r2SCAN+rVV10 run on KIn5Se8 (C2/m) finished: average net Bader charge per K atom = 0.84 e, average net Bader charge per In atom = 1.21 e, average net Bader charge per Se atom = -0.86 e
DFT (r2SCAN) run on Mg₅Au₆Al (#71) finished: average net Bader charge per Mg atom = 1.62 e, average net Bader charge per Au atom = -1.65 e, average net Bader charge per Al atom = 1.78 e
DFT (r2SCAN) run on Ca₂Mg₅Zn₄ (#71) finished: average net Bader charge per Ca atom = 1.31 e, average net Bader charge per Mg atom = 1.04 e, average net Bader charge per Zn atom = -1.89 e
r2SCAN+rVV10 run on Cs₂AgGdCl₆ (#225) finished: average net Bader charge per Cs atom = 0.89 e, average net Bader charge per Ag atom = 0.65 e, average net Bader charge per Gd atom = 2.07 e, average net Bader charge per Cl atom = -0.75 e